crystal  symmetry  theory  result
LaIrGe  #109  PET-OMat-S (machine-learned potential)  unit cell volume 276.9 Å³; number of atoms in the cell 12; volume per atom 23.07 Å³
Ti8Co4SnSb3  Cm  PBEsol  unit cell volume 529.6 Å³; number of formula units Z 2
PtHg  #123  r2SCAN  unit cell volume (2 atoms) 35.18 Å³
SnGeSe4  #112  r2SCAN  unit cell volume 354.3 Å³; number of formula units Z 2; volume per atom 29.52 Å³
Ta2Mo2O11  #166  MACE-MPA-0+D3(BJ) (machine-learned potential)  unit cell volume (hexagonal axes, 45 atoms) 755.1 Å³
half-Heusler HfRuSb  -  PBE  unit cell volume (Z = 4) 252.6 Å³
Cs2ZrBiAs  #12  r2SCAN  unit cell volume 898.2 Å³; number of formula units Z 4
ordered K0.5Na0.5MgAs  #99  PBE0  unit cell volume (6 atoms) 150.8 Å³
Al8BC5  #166  PET-OMat-S (machine-learned potential)  unit cell volume (hexagonal axes, Z = 3) 503.2 Å³
4Ha-NbSe2  -  rev-vdW-DF2  unit cell volume (Z = 4) 259.5 Å³; volume per atom 21.63 Å³
Sc8GeTe3  #6  r2SCAN  unit cell volume (36 atoms) 834.5 Å³
Sr3HfVO7  #107  PBEsol  unit cell volume 321.9 Å³; number of atoms in the cell 24; volume per atom 13.41 Å³
RuB  #71  HSE06  unit cell volume 80.39 Å³; number of formula units Z 4
In2NCl  #31  LDA  unit cell volume 166.0 Å³; number of atoms in the cell 8
MgSbTe2Br  #12  GAM  unit cell volume 720.1 Å³; number of atoms in the cell 20
ZrTi3N4  #221  PBEsol  unit cell volume 80.41 Å³; number of formula units Z 1; volume per atom 10.05 Å³